Computed values

With r2SCAN meta-GGA, we obtain for Zr₄AuSnC₂ (zirconium gold tin carbide) (P-6m2, #187) a 4d-projected electron count per Zr site in the occupied bands of 2.9, an occupied Zr 4d band center relative to the Fermi level of -2.69 eV, a 5d-projected electron count per Au site in the occupied bands of 9.6, an occupied Au 5d band center relative to the Fermi level of -4.80 eV, a 5s-projected electron count per Sn site in the occupied bands of 1.4 and an occupied Sn 5s band center relative to the Fermi level of -7.57 eV. With r2SCAN+rVV10, we obtain for S₂Se₂VW (P-6m2, #187) a 3p-projected electron count per S site in the occupied bands of 4.3 and an occupied S 3p band center relative to the valence band maximum of -4.20 eV. With r2SCAN meta-GGA, we obtain for Zr₂Ni₂Ge (zirconium nickel germanide) (C2/c, #15) a 4p-projected electron count per Ge site in the occupied bands of 3.2 and an occupied Ge 4p band center relative to the Fermi level of -3.61 eV. Calculations on HO₃PSn (Cc, #9) with r2SCAN+rVV10 yield a 5s-projected electron count per Sn site in the occupied bands of 1.7, an occupied Sn 5s band center relative to the valence band maximum of -3.55 eV, a 5p-projected electron count per Sn site in the occupied bands of 1.1, an occupied Sn 5p band center relative to the valence band maximum of -3.51 eV, a 1s-projected electron count per H site in the occupied bands of 1.1 and an occupied H 1s band center relative to the valence band maximum of -5.13 eV.